{"compound": "barium germanate", "space_group": "No. 2", "method": "r²SCAN", "energy above hull (E_hull) [meV/atom]": 51, "atomization energy per atom [eV atom⁻¹]": 5.34, "theoretical density [g cm⁻³]": 4.71, "experiment": "BaGeO3 (hexagonal): density = 4.73 g/cm³"}
{"compound": "ZrLa₂SrO₆", "space_group": "No. 146", "method": "r²SCAN", "energy above hull (E_hull) [meV/atom]": 67, "atomization energy per atom [eV atom⁻¹]": 6.81, "theoretical density [g cm⁻³]": 5.73}
{"compound": "V₃TiGaSe₈", "space_group": "No. 160", "method": "r²SCAN", "energy above hull (E_hull) [meV/atom]": 0.0, "atomization energy per atom [eV atom⁻¹]": 4.25, "theoretical density [g cm⁻³]": 5.38}
{"compound": "NiHCl₄", "space_group": "No. 2", "method": "r2SCAN+U+rVV10", "energy above hull (E_hull) [meV/atom]": 78, "theoretical density [g cm⁻³]": 2.60}
{"compound": "Pd₂CoO₆", "space_group": "No. 162", "method": "r2SCAN+U+rVV10", "energy above hull (E_hull) [meV/atom]": 100, "theoretical density [g cm⁻³]": 6.30}
{"compound": "Tm₃B₅O₁₂", "space_group": "No. 53", "method": "r²SCAN", "remark": "4f levels left out", "energy above hull (E_hull) [meV/atom]": 5, "theoretical density [g cm⁻³]": 6.92}
{"compound": "SrCaMg2F8", "space_group": "I-4", "method": "r²SCAN", "energy above hull (E_hull) [meV/atom]": 67, "atomization energy per atom [eV atom⁻¹]": 5.17, "theoretical density [g cm⁻³]": 3.42}
{"compound": "GaPO4", "space_group": "Cc", "method": "r²SCAN", "energy above hull (E_hull) [meV/atom]": 18, "atomization energy per atom [eV atom⁻¹]": 5.23, "theoretical density [g cm⁻³]": 3.41, "experiment": "GaPO4 (trigonal (quartz form), P3121): density = 3.54 g/cm³ (X-ray density)"}
{"compound": "CuFeCl5", "space_group": "P-1", "method": "r2SCAN+U+rVV10", "energy above hull (E_hull) [meV/atom]": 95, "theoretical density [g cm⁻³]": 2.92}
{"compound": "ScYLa₂S₆", "space_group": "No. 14", "method": "r²SCAN", "energy above hull (E_hull) [meV/atom]": 12, "atomization energy per atom [eV atom⁻¹]": 5.80, "theoretical density [g cm⁻³]": 4.16}
{"compound": "Rb₂CsOCl", "space_group": "No. 38", "method": "r2SCAN+rVV10", "energy above hull (E_hull) [meV/atom]": 51, "atomization energy per atom [eV atom⁻¹]": 2.89, "theoretical density [g cm⁻³]": 3.68}
{"compound": "C14H24Cu2O22", "space_group": "P-1", "method": "r2SCAN+rVV10", "energy above hull (E_hull) [meV/atom]": 133, "atomization energy per atom [eV atom⁻¹]": 4.61, "theoretical density [g cm⁻³]": 2.21}
{"compound": "CdI2-type magnesium iodide", "space_group": "No. 164", "method": "r2SCAN+rVV10", "energy above hull (E_hull) [meV/atom]": 0.0, "atomization energy per atom [eV atom⁻¹]": 2.80, "theoretical density [g cm⁻³]": 4.49, "ΔEf with SOC [eV atom⁻¹]": -1.204, "experiment": "cohesive energy = 2.52 eV per atom (heats of formation), density = 4.43 g/cm³ (298 K), formation enthalpy = -86 kcal/mol, or -1.24 eV/atom (298 K)"}
{"compound": "Al₃HoPb₂O₈", "space_group": "No. 224", "method": "r²SCAN", "remark": "4f levels left out", "energy above hull (E_hull) [meV/atom]": 43, "theoretical density [g cm⁻³]": 6.25, "ΔEf with SOC [eV atom⁻¹]": -2.785}
{"compound": "UPa₃Rb₄S₁₂", "space_group": "No. 229", "method": "r2SCAN+rVV10", "energy above hull (E_hull) [meV/atom]": 1, "atomization energy per atom [eV atom⁻¹]": 5.10, "theoretical density [g cm⁻³]": 4.82, "ΔEf with SOC [eV atom⁻¹]": -1.772}
{"compound": "V₄NaO₁₀", "space_group": "No. 2", "method": "r2SCAN+U", "energy above hull (E_hull) [meV/atom]": 15, "theoretical density [g cm⁻³]": 3.29}